DFT results

AuPb2O2I (R-3m); r²SCAN; formation energy from the elements -0.83 eV atom⁻¹
Al2Nd2SrO7 (I4/mmm); r²SCAN (remark: 4f levels left out); distance to the convex hull 0.0 meV per atom; volumetric mass density 6.42 g/cm3